Calculated properties

PBEsol gives Fe3 Pt2 [#164] (remark: another spin order may be lower) a magnetic moment of 9.80 μB per formula unit.